Calculated properties

PbSeS (space group Ima2) by LDA (remark: doubtful: it includes the strain energy of another functional's geometry) → energy of mixing from PbSe2 and PbS2 in the I4/mcm structure 14.47 meV/atom